Calculated properties

[r2SCAN+rVV10] Bi4 Ni1 Pt1 (P2/m): EFG tensor eigenvalue Vzz for Ni = 0.77 ×10²¹ V/m², asymmetry parameter η of the Ni EFG tensor = 0.40, magnitude of e²qQ/h at the Ni site = 3.02 MHz, Ni NQR frequency ν_NQR (highest line) = 1.55 MHz
[DFT (r2SCAN)] Al2 Mg1 Y2 (P4/mbm): mean Bader charge on yttrium atoms = 1.45 e, mean Bader charge on magnesium atoms = 1.07 e, mean Bader charge on aluminum atoms = -1.98 e
[hybrid DFT (HSE06)] La18.18Si18.18O63.64 glass, Cl_O, site-averaged, EF at the VBM, chemical potentials referenced to molecular Cl2 and O2 (remark: this method failed its lab check; a learned potential made the glass): formation energy E^f[X^q] at q = +1 = -0.94 eV
[TASK] D019 WIr3, Sn_W, 1-in-6 replacement: mean density of states in a window of roughly ±0.4 eV centred on EF = 0.449 states/eV per atom